Simulation summary

Au6ZnGa (P-1) / DFT (r2SCAN) / CIE 1976 lightness 91 / CIE a* -1 / b* (CIELAB color) 4 / chroma in the CIE L*a*b* colour space 5